First-principles data

r²SCAN predicts that cubic InAlAgLa (F-43m, No. 216) has a unit cell volume of 373.2 Å³ and a number of formula units Z of 4. r²SCAN gives PtCu4 (R-3m) a unit cell volume (hexagonal axes, Z = 3) of 187.9 Å³. r2SCAN+rVV10 predicts that hexagonal Ta7LuO19 (P-6c2, No. 188) has a unit cell volume (54 atoms) of 657.2 Å³. HSE06 gives orthorhombic Zr2HfN4 (Pnma, No. 62) a unit cell volume of 341.0 Å³ and a number of formula units Z of 4. r²SCAN gives monoclinic CdInAs2 (P2/m, No. 10) a unit cell volume of 96.81 Å³ and a number of atoms in the cell of 4. AM05 gives cubic niobium ditelluride (NbTe2) (Pa-3, No. 205) a unit cell volume of 312.8 Å³ and a number of formula units Z of 4. PBEsol+D3(BJ) predicts that CaMgZn4As4 (P2/m) has a unit cell volume (10 atoms) of 189.4 Å³. GGA-PBEsol gives cubic Ni4TiMg (F-43m, No. 216) a unit cell volume of 294.3 Å³ and a number of atoms in the cell of 24.